DFT results

Formula	Space group	Theory	Result
ordered CoPSe0.5S0.5	P21	DFT (r2SCAN)	heat of formation -0.5 eV per atom
ordered Sr0.75Ba0.25O	Pm-3m	DFT (r2SCAN)	mean atomic volume 18 Å^3/atom
Fe6Ni5Ga	Immm	DFT (r2SCAN)	shear modulus of elasticity 77.1 GPa; elastic modulus 203 GPa; ν 0.32; density ρ 8.45 g/cc; bulk modulus (K) 187 GPa; universal anisotropy index (5G_V/G_R + K_V/K_R − 6) 2.5
Sc6Zn5Sn	Cmmm	DFT (r2SCAN)	shear modulus of elasticity 43.2 GPa; elastic modulus 110 GPa; ν 0.27; density ρ 5.17 g/cc; bulk modulus (K) 80.9 GPa; universal anisotropy index (5G_V/G_R + K_V/K_R − 6) 2.3
Ca3PdGa3Si2	P-62m	DFT (r2SCAN)	volume-normalized absorption cross section of a small nanosphere in water (400–700 nm) 16 μm²/μm³; volume-normalized absorption cross section of a small nanosphere in water (700–1350 nm) 4.4 μm²/μm³
K2TiSb2Se6	C2/m	r2SCAN+rVV10	abs(C_Q) for Ti 6.38 MHz; max. NQR freq. (Ti) 1.36 MHz; V_zz(Sb) 1.92 ×10²¹ V/m²; electric field gradient asymmetry η at the antimony nucleus 0.16; abs(C_Q) for Sb 25.3 MHz; max. NQR freq. (Sb) 7.54 MHz
C4H6NiS6	P21/c	r2SCAN+rVV10	barycentre of the filled part of the S 3p band referenced to the valence band edge E_v -4.20 eV
CaIrGe	Pnma	DFT (r2SCAN)	Fermi-level density of states 0.47 per eV per atom